tetragonal RhPd$_{12}$Pt$_3$ (space group P4/mmm) was studied in DFT (r2SCAN), where its total magnetic moment per atom equals 0.43 μ_B/atom.
Within PBEsol+SOC, hexagonal UPtSb (space group P6$_3$/mmc) is found to have a total magnetic moment per atom of 0.63 μ_B/atom.